Calculated properties

* MnAl [Pm-3m], Cr substituting for Al, 1 in 16: r2SCAN (remark: doubtful) density of states within about 0.4 eV of the Fermi level 0.555 states/eV per atom, spin polarisation near the Fermi level -38.28 %, net spin moment of the cell 48.79 μB, largest spin moment on one atom 3.413 μB
* HfTi4N5 [I4/mmm]: AM05 calculated band gap 0.0 eV
* CoBa2O4 [Pnma]: r2SCAN+U nearest neighbours (Co–O) 1.78 Å, nearest neighbours (Ba–O) 2.62 Å
* Ge/Si1−xGex (x = 0.71875) interface on Si(110): HSE06 + spin-orbit coupling electron barrier from the first layer into the second -0.0221 eV, hole barrier from the first layer into the second 0.318 eV, calculated first layer's gap 0.173 eV, calculated second layer's gap 0.469 eV
* Pd6In5Sn [Cmmm]: r2SCAN permittivity at 633 nm (ε1) -6.2, permittivity at 633 nm (ε2) 11
* Ga16Rh7Sc6 [Fm-3m]: r2SCAN elastic constant (C11) 164 GPa, elastic constant (C12) 113 GPa, elastic constant (C44) 65.4 GPa
* CuZr4Mg [P4/mmm], Mg-site Au (AuMg), sublattice concentration 1/4: HSE06 density of states within about 0.4 eV of the Fermi level 0.655 states/eV per atom
* perovskite ScYO3, Sc-site Mn (MnSc): r2SCAN with HSE06 band edges (remark: further charges may be stable) zero phonon line (hole capture at charge -1) 3.41 eV
* Pd2BaSi [P63/mmc]: r2SCAN interband ε2 (3 eV) 5.3, interband ε2 (5 eV) 5.7
* Pm-3m SrMg(110) on P-4m2 InGaAs2(100) [zincblende (110)]: r2SCAN+rVV10 (remark: this method failed a lab check: work of separation) work of separation 1.80 J/m²
* PdMn2I6 [P-31m]: r2SCAN+U+rVV10 electron effective mass 3.10 electron masses
* YPSe [P21/m]: r2SCAN formation energy -1.6 eV per atom
* V4CrNiO12 [P1]: r2SCAN+U elastic constant (C45) -4.4 GPa, elastic constant (C46) -4.5 GPa, elastic constant (C56) -1.4 GPa
* Ga4ZnRh3La2 [P-4m2]: r2SCAN states at the Fermi level per eV per atom of its element (La 5d) 0.87, states at the Fermi level per eV per atom of its element (La 4f) 0.11, states at the Fermi level per eV per atom of its element (Rh 4d) 0.67, states at the Fermi level per eV per atom of its element (Zn 3d) 0.020, states at the Fermi level per eV per atom of its element (Ga 4s) 0.070, states at the Fermi level per eV per atom of its element (Ga 4p) 0.57
* AgKO2 [Cmcm]: PBEsol mean electronic relative permittivity 4.006, long-wavelength refractive index (mean over directions) 2.002
* Cu5Pd6Sc [Cmmm]: r2SCAN nearest neighbours (Pd–Cu) 2.56 Å, nearest neighbours (Sc–Pd) 2.65 Å
* Pt8Ti [I4/mmm]: r2SCAN magnetic moment 0.0 μB per atom
* GaCe3 [Pm-3m]: r2SCAN density 7.84 g/cm³
* Cu7Ag2 [I4/mmm]: r2SCAN lattice constant a 2.755 Å, lattice constant c 30.31 Å, density 9.538 g/cm³, mean distance to the nearest neighbour 2.529 Å, shortest distance between two atoms 2.476 Å
* GaMnCoSe4 [P4122]: r2SCAN volume 21 Å³ per atom
* glassy silicon magnesium oxynitride (Mg/(Si+Mg) = 0.2, N/(N+O) = 0.8): r2SCAN+rVV10 (remark: a learned potential made the glass) electronic dielectric constant 3.76, static dielectric constant 8.99
* ZnSiAsP [Cc]: r2SCAN (remark: signs depend on the cell's orientation) electrons' part of the Pockels coefficient (r23) -2.57 pm/V, electrons' part of the Pockels coefficient (r13) 2.56 pm/V, electrons' part of the Pockels coefficient (r42) -2.53 pm/V, electrons' part of the Pockels coefficient (r51) 2.53 pm/V, electrons' part of the Pockels coefficient (r11) -0.44 pm/V, electrons' part of the Pockels coefficient (r21) 0.08 pm/V
* Mg2BaAs2O8 [R-3], at a pressure of 4.5 GPa: r2SCAN+D4 lowest optical phonon at the zone centre (negative if imaginary) 107.5 cm⁻¹, mean electronic relative permittivity 3.108, long-wavelength refractive index (mean over directions) 1.763, birefringence (extraordinary less ordinary index) -0.020
* C16H8Br2F4N2 [P-1]: r2SCAN+rVV10 mean Bader basin volume (C) 9.6 Å³, mean Bader basin volume (H) 6.4 Å³, mean Bader basin volume (N) 14.8 Å³, mean Bader basin volume (Br) 33.2 Å³, mean Bader basin volume (F) 16.0 Å³
* Ag3CsSe2 [C2/m]: r2SCAN+rVV10 density 6.65 g/cm³, energy above competing phases -20 meV/atom, cohesive energy 3.15 eV/atom
* IrNi2Ge [P4/mmm]: r2SCAN mean Bader basin volume (Ni) 10.3 Å³, mean Bader basin volume (Ir) 16.7 Å³, mean Bader basin volume (Ge) 11.7 Å³
* CsLiSnBr4Cl2 [C2]: r2SCAN lowest optical phonon at the zone centre (negative if imaginary) 27.26 cm⁻¹, mean electronic relative permittivity 2.776, long-wavelength refractive index (mean over directions) 1.666
* Sb4Se3SI4 [Pm]: r2SCAN+rVV10 calculated least direct gap 1.67 eV, calculated band gap with spin-orbit coupling 1.46 eV
* C4H16Cl4FeN2 [P21/c]: SevenNet-l3i5+D3(BJ) (machine-learned potential) lowest optical phonon at the zone centre (negative if imaginary) 29.56 cm⁻¹
* HgPbNaKCl6 [R3]: PBEsol static dielectric constant 13
* ScSbTe3 [Pnma], holes in the valence band: HSE06 + spin-orbit coupling highest power factor over relaxation time (300 K) 6.2 ×10¹⁰ W/(m K² s), highest power factor over relaxation time (600 K) 14 ×10¹⁰ W/(m K² s), highest power factor over relaxation time (900 K) 20 ×10¹⁰ W/(m K² s)
* Pd2PtCo [I-4m2]: TM density of states within about 0.2 eV of the Fermi level 1.117 states/eV per atom, mean Fermi velocity 3.039 10⁵ m/s, spin polarisation near the Fermi level -42.17 %, largest spin moment on one atom 2.123 μB